Computed values

Q: What does r2SCAN+rVV10 give for Te2SO7 [Pmn21, orthorhombic]?
A: The energy of the nonpolar reference structure relative to the polar phase is 155 meV per atom.